DFT results

HSE06 predicts that lead replacing indium (Pb_In) in melt-quenched amorphous O-In-Ga-Zn (14.3 at.% In, 14.3 at.% Ga and 14.3 at.% Zn, balance O) (remark: this method missed its lab check; a learned potential made the glass; often inside a band) has a standard deviation of the site distribution of vertical levels for the 0 to -1 transition, referenced to the valence band top of 0.28 eV. r2SCAN+rVV10 with HSE06 band edges gives chromium replacing platinum (Cr_Pt) in Rb2Pt3S4 (Fmmm) (8e site, x = 0.25, y = 0.25, z = 0, in the growth limit that most favours the defect) (remark: further charges may be stable) a defect formation energy at mid-gap of 0.37 eV. r²SCAN predicts that HfTiLiCuSn4 (Pmm2) has a mean atomic volume of 19.5 A^3/atom. r2SCAN+rVV10 gives Tl3Sc2InTe6 (C2/m) an occupied In 5s band center relative to the Fermi level of -6.23 eV, an occupation n_5p per In atom of 1.7, an occupation n_5s per Te atom of 1.7, an occupied Te 5s band center relative to the Fermi level of -11.18 eV, an occupation n_5p per Te atom of 4.5 and an occupied Te 5p band center relative to the Fermi level of -2.58 eV. r2SCAN+U predicts that MnSnF4 (I41md) has an absolute value of the spin moment μS at the Mn site (SOC included) of 4.26 μ_B. r2SCAN+rVV10 shifted to the HSE06 gap gives GaSnCl3 (R-3) a threshold energy for direct absorption of 1 per micrometer of 3.92 eV, a computed absorption onset relative to the band gap of 0.15 eV, a threshold energy for direct absorption of 10 per micrometer of 4.21 eV, an α_dir(589 nm) of 0.00 per μm and an ideal solar conversion efficiency of a 0.5 micron thick PV cell without phonon-assisted absorption of 0.1 %. r²SCAN predicts that Sr2Pt3AuGe4 (P-4m2) has an occupation n_4p per Ge atom of 3.0 and an occupied Ge 4p band center relative to the Fermi level of -3.53 eV. r²SCAN predicts that Sr6Mn3FeO14 (Amm2) has a mean atomic volume of 12.1 A^3/atom. HSE06 predicts that SrMg2FeH8 (P-3m1) has a computed Eg (direct) of 3.97 eV and a bandgap calculated with spin–orbit coupling (SOC) of 3.86 eV. r²SCAN gives Be2InSi2N5 (P21) a mean atomic volume of 9.5 A^3/atom. r2SCAN+rVV10 gives the (310) surface of Cs2HfTe3 (Cmcm) a surface formation energy of 0.29 J/m². r²SCAN predicts that MgAl3 (I4/mmm) (fixed VAl3 cell) has an elastic stiffness constant C13 of 96.04 GPa, an elastic stiffness constant C33 of 218.6 GPa, an elastic stiffness constant C44 of 71.89 GPa, a Voigt-Reuss-Hill Poisson ratio ν_VRH of 0.295, a polycrystalline longitudinal elastic wave velocity vl of 8.976 km s⁻¹ and a polycrystalline transverse sound velocity of 4.838 km s⁻¹. r²SCAN gives Fe3Al2Si (P63/mmc) a Vzz at the Si nucleus of -6.26 ×10²¹ V/m² and a ηQ(Si) of 0.00. MACE-MPA-0 (machine-learned potential) predicts that La2PdAgGe2 (P-6m2) has a lowest optical-branch frequency at the BZ center (negative for an imaginary mode) of -25.82 cm^-1. r2SCAN+rVV10 predicts that C13H12O3 (P21) has a CBM effective mass of 8.80 m_0. r2SCAN+rVV10 with HSE06 band edges gives aluminum replacing zinc (Al_Zn) in CdZn4Te4S (Imm2) (4d position, fractional coordinates 0, 0.41, 0.05, optimal growth conditions for forming this defect) a defect formation energy at mid-gap of 0.48 eV. r2SCAN+U+rVV10 gives SrCaCuO2Br2 (I4mm) a formation energy relative to the convex hull of 3 meV atom⁻¹ and a ρ of 4.83 g cm⁻³. r2SCAN+U predicts that K2NpSnCl8 (P2/m) has a formation energy relative to the convex hull of 105 meV atom⁻¹ and a ρ of 2.94 g cm⁻³. r2SCAN+U+rVV10 predicts that Ti2BrCl3 (Pmn21) has a monolayer thickness t (top to bottom atomic plane) of 2.98 Å, a layer strain upon isolation from the bulk of 0.0 %, a centre-to-centre layer separation in the crystal of 5.96 Å and a shortest interlayer contact of 3.70 Å. LDA predicts that SrMnNiAs2 (I-4m2) (remark: doubtful) has a mean atomic volume of 17.3 A^3/atom. HSE06 predicts that Rb3YBi2S6 (C2/m) has a computed Eg (direct) of 2.75 eV, a bandgap calculated with spin–orbit coupling (SOC) of 2.16 eV and a computed direct gap Eg,dir with spin-orbit coupling included of 2.16 eV. r2SCAN+U gives TiTaO4 (Cmmm) a magnitude of the Ta quadrupole coupling constant of 1892 MHz and a highest-frequency Ta NQR line of 392 MHz. HSE06, without spin-orbit coupling gives K2ZnO2 (Ibam) (wavelength: 320, thickness: 2000, diameter: 50, bias: 3, gap: HSE06, bands: semilocal) a computed band gap energy Eg of the photodiode material of 3.71 eV. r²SCAN predicts that thulium monosulfide (TmS) (Fm-3m) has a Tm–S nearest-neighbor distance of 2.70 Å. PBEsol gives Fe8Co (I4/mmm) an electron-phonon mass enhancement parameter λ of minority-spin carriers of 0.25 and a minority-spin transport electron-phonon coupling constant of 0.26. r²SCAN predicts that MnCo2InC (P4/mmm) has a magnetic moment of 0.00 μB/atom. r²SCAN gives Sc4SiAsSe2 (P2/m) an occupation n_3d per Sc atom of 1.8, an occupied Sc 3d band center relative to the Fermi level of -2.98 eV, an occupation n_3p per Si atom of 3.4, an occupied Si 3p band center relative to the Fermi level of -2.12 eV, an occupation n_4s per As atom of 1.6 and an occupied As 4s band center relative to the Fermi level of -11.48 eV. r²SCAN gives Sc(SO4)Cl (P4/nmm) a Bader partial charge averaged over Sc sites of 2.18 e, a Bader partial charge averaged over S sites of 4.16 e, a Bader partial charge averaged over Cl sites of -0.69 e and a Bader partial charge averaged over O sites of -1.41 e. r2SCAN+rVV10 with HSE06 band edges gives Li on Mg's site in MgCdSe2 (P-4m2) (remark: further charges may be stable) an emission linewidth at room temperature for electron capture by the 0 charge state of 0.38 eV. r2SCAN+rVV10 shifted to the HSE06 gap gives UHBr2 (R3m) a RI (long-wavelength limit) of 2.17, an optical permittivity ε_opt of 4.72, a refractive index n (λ = 589 nm) of 2.39, a birefringence Δn at long wavelengths of 0.174, a refractive-index anisotropy at 589 nm of 0.357 and a threshold energy for direct absorption of 1 per micrometer of 2.26 eV. r²SCAN predicts that SrPt3In3 (Pmmn) has a mean atomic volume of 21.7 A^3/atom. r2SCAN+rVV10 with HSE06 band edges predicts that a tetragonal Zr3Ge (110)/hexagonal MoS2 (0001) Schottky contact (remark: this method failed a lab check: a barrier's change between two metals on one substrate) has an electron injection barrier of 0.63 eV and a hole injection barrier of 0.82 eV.